DFT results

DFT (r2SCAN) gives Tb2PtSn in P21/m a mass per unit volume of 10.40 g/cm^3, a decomposition energy (negative if stable) of 9 meV/atom and a N(E$_{F}$) of 0.31 per eV per atom.
r2SCAN+rVV10 gives melt-quenched amorphous HZO (Zr:Hf = 85:15) (remark: a learned potential made the glass) a mass density ρ$_{m}$ of 6.076 g/cm^3, an elastic modulus (E) of 148.235 GPa, a mean coordination of the cations of 6.535, an average bond distance of 2.126 angstrom and an energy of formation from the elements of -3.678 eV/atom.
When MnAlGe (P4/nmm) is measured, the density is 5.65 g/cm³ (tetragonal). DFT (r2SCAN) predicts that C38-type manganese aluminum germanide has a mass per unit volume of 5.77 g/cm^3, a decomposition energy (negative if stable) of 19 meV/atom, an atomisation energy per atom of 3.76 eV/atom and a N(E$_{F}$) of 0.31 per eV per atom.
DFT (r2SCAN) predicts that Au$_{3}$Al in No. 139 has a mass per unit volume of 15.35 g/cm^3, an average nearest-neighbor distance of 2.841 angstrom, an a-axis length of 4.018 angstrom, a c-axis lattice parameter of 8.281 angstrom and an avg. NN distance at the Au site (12 neighbors) of 2.870 angstrom.
r2SCAN+rVV10 predicts that melt-quenched amorphous Se-S-Sb (31 at.% S and 25 at.% Sb, balance Se) has a mass density ρ$_{m}$ of 4.303 g/cm^3 and an average bond distance of 2.481 angstrom.
DFT (r2SCAN) gives Li$_{4}$MgN$_{2}$ in No. 166 a mass per unit volume of 2.04 g/cm^3 and an atomisation energy per atom of 3.09 eV/atom.
DFT (r2SCAN) gives SrAlGeO3(BO3) in P-3 a mass per unit volume of 4.26 g/cm^3, a decomposition energy (negative if stable) of 40 meV/atom and an atomisation energy per atom of 5.98 eV/atom.
r2SCAN+rVV10 predicts that Ba$_{2}$SnSbP in No. 11 (remark: elastically unstable) has a mass per unit volume of 4.86 g/cm^3.
r2SCAN+U predicts that MgSc$_{2}$SiO$_{6}$ in No. 2 (spin polarization neglected) has a mass per unit volume of 3.51 g/cm^3.
r2SCAN+rVV10 gives CdMnI$_{4}$ in No. 12 a mass per unit volume of 5.35 g/cm^3, a decomposition energy (negative if stable) of 4 meV/atom and an atomisation energy per atom of 2.50 eV/atom.
r2SCAN+rVV10 predicts that Mg$_{2}$HgCd$_{2}$Se$_{5}$ in No. 119 has a mass per unit volume of 5.24 g/cm^3, a decomposition energy (negative if stable) of 17 meV/atom and an atomisation energy per atom of 2.96 eV/atom.
DFT (r2SCAN) gives Sr$_{2}$Zn$_{2}$Ga in No. 15 a mass per unit volume of 4.85 g/cm^3.
In the lab, MnO (rock salt, Fm-3m) shows a density of 5.365 g/cm³ (298 K, X-ray). r2SCAN+U predicts that MnO in Pm-3n has a mass per unit volume of 3.61 g/cm^3 and a decomposition energy (negative if stable) of 101 meV/atom.
DFT (r2SCAN) predicts that Pt$_{2}$GaB$_{2}$ in No. 2 has a mass per unit volume of 13.26 g/cm^3, a decomposition energy (negative if stable) of 181 meV/atom, an atomisation energy per atom of 5.51 eV/atom and a N(E$_{F}$) of 0.28 per eV per atom.
DFT (r2SCAN) predicts that Ti$_{7}$C$_{3}$ in No. 166 has a mass per unit volume of 4.50 g/cm^3, a decomposition energy (negative if stable) of 37 meV/atom, an atomisation energy per atom of 6.20 eV/atom and a N(E$_{F}$) of 0.61 per eV per atom.
DFT (PBEsol) gives MnVPt6Ni in #42 a mass per unit volume of 17.62 g/cm^3, an average nearest-neighbor distance of 2.582 angstrom, an a-axis length of 3.846 angstrom, a b-axis length of 11.32 angstrom, a c-axis lattice parameter of 11.56 angstrom and an avg. NN distance at the V site (12 neighbors) of 2.649 angstrom.